SrB₄O₇ (space group Pmn2₁), n-type carriers
functional: r2SCAN+SOC
600 K Seebeck coefficient when doped to 1e+18 carriers per cubic centimeter: -639 μV K⁻¹
600 K Seebeck coefficient when doped to 1e+19 carriers per cubic centimeter: -442 μV K⁻¹
600 K Seebeck coefficient when doped to 1e+20 carriers per cubic centimeter: -252 μV K⁻¹
600 K Seebeck coefficient when doped to 1e+21 carriers per cubic centimeter: -103 μV K⁻¹

LaYO₃ (space group Ibca)
functional: r2SCAN shifted to the HSE06 gap
static refractive index n(0): 1.92
electronic part of the relative permittivity (εel): 3.70
refractive index at 589 nm: 1.96
Δn(λ → ∞): 0.009
optical anisotropy Δn (589 nm): 0.011
Abbe number (νd): 39

GaSn₄ (space group C2/m)
functional: DFT (r2SCAN)
gallium electric field gradient (Vzz): 2.66 ×10²¹ V/m²
Ga-site field-gradient asymmetry parameter: 0.62
absolute value of eQV_zz/h at the gallium nucleus: 11.0 MHz
highest ν_NQR(Ga): 5.83 MHz

ordered CdTe₀.₇₅S₀.₂₅ (space group Pmm2)
functional: hybrid DFT (HSE06)
calculated energy band gap: 1.35 eV

Mn2Fe5 (space group P-1)
functional: DFT (r2SCAN)
Bader volume averaged over Mn sites: 12.0 Å3
Bader volume averaged over Fe sites: 12.5 Å3

La₂ZnSnS₅ (space group Cmc2₁)
functional: DFT (r2SCAN)
energy offset between the first and second valence bands: 0.24 eV

CrRu5Si4 (space group P4/mmm)
functional: AM05
remark: not the ground state; doubtful: it includes the strain energy of another functional's geometry
formation energy: -0.59 eV per atom

CdIn₂SnAs₄ (space group I-42m)
functional: HSE06+SOC
undoped thermopower at room temperature with ∇T along a: -432 μV K⁻¹
undoped thermopower at 600 K with ∇T along a: -210 μV K⁻¹
undoped thermopower at 900 K with ∇T along a: -142 μV K⁻¹
thermopower S (undoped, c direction, 300 K): -423 μV K⁻¹
thermopower S (undoped, c direction, 600 K): -210 μV K⁻¹
thermopower S (undoped, c direction, 900 K): -141 μV K⁻¹

Sc₆Ni₂Pd (space group Immm)
functional: DFT (r2SCAN)
per-atom electron population of the occupied Sc(3d) states: 1.9
mean energy of the filled scandium 3d states measured from the Fermi level: -1.47 eV
per-atom electron population of the occupied Ni(3d) states: 8.9
mean energy of the filled nickel 3d states measured from the Fermi level: -2.31 eV
per-atom electron population of the occupied Pd(4d) states: 9.3
mean energy of the filled palladium 4d states measured from the Fermi level: -3.64 eV

MoWSi₂C₄ (space group P3m1)
functional: PET-OMAD-S (machine-learned potential)
lowest optical-branch frequency at the BZ center (negative for an imaginary mode): 98.88 cm⁻¹

Sc₂RuNi (space group P4/mmm)
functional: hybrid DFT (HSE06)
remark: doubtful
⟨vF⟩: 5.204 10⁵ m/s

Sc₂AuZn (space group Pmmn)
functional: DFT (r2SCAN)
Drude plasma energy ħΩ_p: 3.55 eV
rms Fermi velocity ⟨v_F²⟩^(1/2): 5.57 ×10⁵ m/s
figure of merit ρ0λ: 22.4 ×10⁻¹⁶ Ω m²
ħω_p,min: 1.83 eV
ωp,max: 5.10 eV
best-axis ρλ: 11.6 ×10⁻¹⁶ Ω m²

GaAl₄PAs₄ (space group Imm2), at p = 3 GPa
functional: DFT (PBEsol)
lowest optical-branch frequency at the BZ center (negative for an imaginary mode): 70.98 cm⁻¹
average ε∞: 9.654
directionally averaged long-wavelength refractive index: 3.107

titanium aluminide (101) on top of calcium selenide (100), lattice match 2
functional: r2SCAN+rVV10
remark: this method failed a lab check: work of separation
interfacial work of separation: 0.865 J m-2

Ba3Np2O7 (space group I4/mmm)
functional: r2SCAN+U
magnitude of the Np spin magnetic moment with spin-orbit coupling: 2.45 μB

La2Pt3Al4Si (space group P-4m2)
functional: DFT (r2SCAN)
density of states at the Fermi level: 0.54 per eV per atom